Simulation summary

the Bi(0001)–CdF2(111) interface was studied in r²SCAN+rVV10 with HSE06 band edges, where its electron barrier equals 0.283 eV.